Calculated properties

Compound; Space group; Theory; Remark; Result
gold indium antimonide Au6InSb; P-6m2; DFT (LDA); -; "conventional cell volume 145.3 Å³; number of atoms in the cell 8"
indium gallium phosphide InGa2P3; C2/m; DFT-r2SCAN; -; "conventional cell volume 529.2 Å³; number of formula units Z 4"
strontium zirconium lead oxide Sr2ZrPbO6; P4/mmm; DFT (LDA); -; "conventional cell volume 143.2 Å³; number of atoms in the cell 10; volume per atom 14.32 Å³"
Hg8Zn4Se6TeS5; Cm; DFT-r2SCAN; -; "conventional cell volume 1258 Å³; number of formula units Z 2; volume per atom 26.22 Å³"
LaTa2Ir2; I4/mmm; DFT-r2SCAN; -; "conventional cell volume 212.3 Å³; number of atoms in the cell 10; volume per atom 21.23 Å³"
C14H16F3NO2; P-1; r2SCAN+rVV10; -; conventional cell volume (72 atoms) 633.6 Å³
Mn3SeO8; P2; SevenNet-l3i5 (machine-learned potential); not the ground state; "conventional cell volume (12 atoms) 125.5 Å³; volume per atom 10.46 Å³"
barium orthotitanate; P2_1/c; DFT-HSE06; -; "conventional cell volume 498.7 Å³; number of atoms in the cell 28"
intermetallic Ti2PdPtGa2; P-6m2; DFT-r2SCAN; -; "conventional cell volume 91.50 Å³; number of atoms in the cell 6; volume per atom 15.25 Å³"
intermetallic Pd3AgCu4In4; P3m1; DFT-PBEsol; -; "conventional cell volume 188.0 Å³; number of atoms in the cell 12"
yttrium aluminum oxide Y3AlO6; R3; MACE-MPA-0 (machine-learned potential); -; conventional cell volume (hexagonal axes, Z = 3) 390.4 Å³
yttrium copper telluride YCu3Te3; R-3; r2SCAN+rVV10; -; "conventional cell volume (hexagonal axes) 982.8 Å³; number of atoms in the cell 42; volume per atom 23.40 Å³"
Pd5PbSb; P4/mmm; MS2; -; "conventional cell volume 122.0 Å³; number of formula units Z 1; volume per atom 17.42 Å³"
cobalt silicide Co5Si2; P-3m1; DFT-r2SCAN; -; "conventional cell volume 154.8 Å³; number of formula units Z 2"
rhodium silicide RhSi2; Fm-3m; vdW-DF2; -; conventional cell volume (Z = 4) 199.3 Å³
manganese tribromide; R3; r2SCAN+rVV10; -; "conventional cell volume (hexagonal axes) 650.6 Å³; number of formula units Z 6; volume per atom 27.11 Å³"
magnesium indium selenide; P-42m; rev-vdW-DF2; -; "conventional cell volume 199.2 Å³; number of formula units Z 1"
dicalcium ferrite; Ima2; DFT-PBE; -; "conventional cell volume 452.5 Å³; number of formula units Z 4"
AlBNP; P-6m2; DFT (LDA); -; "conventional cell volume 60.74 Å³; number of atoms in the cell 4; volume per atom 15.19 Å³"
HSCl; P-4; r2SCAN+D4; -; "conventional cell volume (Z = 4) 226.7 Å³; volume per atom 18.89 Å³"
intermetallic Zr2WRh; P4/mmm; vdW-DF-cx; -; conventional cell volume (Z = 1) 71.10 Å³
intermetallic Mn2FePd3; Cmmm; DFT (LDA); doubtful; "conventional cell volume 153.8 Å³; number of atoms in the cell 12"
lanthanum copper oxide LaCuO3; Pbcm; r2SCAN+D3(BJ); -; "conventional cell volume (20 atoms) 275.0 Å³; volume per atom 13.75 Å³"
wurtzite InN; P63mc; vdW-DF2; -; conventional cell volume (Z = 2) 68.58 Å³